Computed values

At the r²SCAN with HSE06 band edges level, the point defect F_i in Bi4F13K (space group I-4) shows a luminescence band width at 300 K for capture of an electron by the defect with charge 0 of 0.90 eV.
According to r²SCAN with HSE06 band edges, N on S's site in Li2CdSnS4 (space group Pmn21) (site 2a at 0 0.68 0.63) has a luminescence band width at 300 K for capture of an electron by the defect with charge 0 of 0.49 eV.